Calculated properties

Formula	Space group	Theory	Remark	Bulk modulus divided by modulus of rigidity	Longitudinal sound velocity [km/s]	v_t [km/s]	Average elastic wave velocity v_m [km/s]	Debye temperature (Θ_D) [K]	Minimum lattice thermal conductivity [W/(m·K)]
NbRh5Ge	P4/mmm	DFT-r2SCAN	metallic, and in good metals electrons carry most of the heat	2.07	5.95	3.22	3.60	435	1.1